Computed values

cubic indium(III) phosphide (space group F-43m, #216), Cd–Cd complex (Cd_In–Cd_In) by HSE06 => (2-/-) CTL above the VBM 0.35 eV, (2-/-) CTL below the CBM 1.00 eV
orthorhombic Ba2N8Si5 (space group Pmn2_1, #31), Ba vacancy, site 2a at 0 0.12 0 by HSE06 => acceptor ionization energy (-/0) 0.45 eV, (-/0) CTL below the CBM 3.68 eV, (2-/-) CTL above the VBM 0.92 eV, (2-/-) CTL below the CBM 3.21 eV
tetragonal AgCd2InSe4 (space group I-42m, #121), N-for-Se substitution by HSE06 (remark: further charges may be stable) => acceptor ionization energy (-/0) 0.20 eV, (-/0) CTL below the CBM 0.99 eV
CuAuSe4 (space group P21/m), Cu vacancy by r²SCAN with HSE06 band edges => acceptor ionization energy (-/0) 0.03 eV, (-/0) CTL below the CBM 0.46 eV
trigonal Ge3Se2Te (space group P3m1, #156), Te vacancy by DD-RSH-CAM (remark: further charges may be stable) => acceptor ionization energy (-/0) 0.00 eV, (-/0) CTL below the CBM 0.55 eV, (2-/-) CTL above the VBM 0.00 eV, (2-/-) CTL below the CBM 0.55 eV
orthorhombic Cd2O3Zn (space group Imm2, #44), Cd antisite on the Zn site by DD-RSH-CAM (remark: further charges may be stable) => (0/2+) CTL above the VBM 0.05 eV, (0/2+) CTL below the CBM 1.73 eV
orthorhombic antimony(III) oxide (space group Pccn, #56), F-for-O substitution, site 4c at 0.25 0.25 0.52 by r²SCAN with HSE06 band edges => (-/+) CTL above the VBM 2.55 eV, (-/+) CTL below the CBM 0.65 eV
tetragonal ordered Cd0.5Zn0.5Se (space group P-4m2, #115), Se interstitial by r²SCAN+rVV10 with HSE06 band edges => (0/+) CTL above the VBM 0.28 eV, donor ionization energy (0/+) 1.56 eV
monoclinic BaO17Si5Y4 (space group P2_1/m, #11), Y antisite on the Ba site by r²SCAN with HSE06 band edges => (0/+) CTL above the VBM 5.73 eV, donor ionization energy (0/+) 0.91 eV
hexagonal CuS7SiY3 (space group P6_3, #173), Y vacancy by r²SCAN with HSE06 band edges (remark: further charges may be stable) => (+/3+) CTL above the VBM 0.11 eV, (+/3+) CTL below the CBM 2.64 eV, (3-/2-) CTL above the VBM 1.35 eV, (3-/2-) CTL below the CBM 1.40 eV
tetragonal As2CuGa3Se2 (space group P-4m2, #115), Se antisite on the As site by r²SCAN with HSE06 band edges => (0/+) CTL above the VBM 0.96 eV, donor ionization energy (0/+) 0.01 eV
orthorhombic CoS3Sb (space group Pnma, #62), F-for-S substitution, site 4c at 0.28 0.25 0.21 by r²SCAN with HSE06 band edges => (0/+) CTL above the VBM 0.60 eV, donor ionization energy (0/+) 0.45 eV, acceptor ionization energy (-/0) 0.62 eV, (-/0) CTL below the CBM 0.43 eV
monoclinic ordered Cd0.5Zn0.5Te (space group Cm, #8), Al-for-Zn substitution, site 2a at 0.75 0 0.25 by HSE06 => (0/+) CTL above the VBM 1.82 eV, donor ionization energy (0/+) 0.01 eV
InAl3As4 (space group P-43m), As on In's site by HSE06 => (+/2+) CTL above the VBM 0.71 eV, (+/2+) CTL below the CBM 1.47 eV, (0/+) CTL above the VBM 1.12 eV, donor ionization energy (0/+) 1.06 eV, acceptor ionization energy (-/0) 2.15 eV, (-/0) CTL below the CBM 0.03 eV
trigonal N3Sc2Y (space group P-3m1, #164), Mg-for-Y substitution by DD-RSH-CAM => acceptor ionization energy (-/0) 0.00 eV, (-/0) CTL below the CBM 0.92 eV
hexagonal MoSe2Te2W (space group P-6m2, #187), Se vacancy by r²SCAN+rVV10 with HSE06 band edges (remark: further charges may be stable) => acceptor ionization energy (-/0) 0.85 eV, (-/0) CTL below the CBM 0.21 eV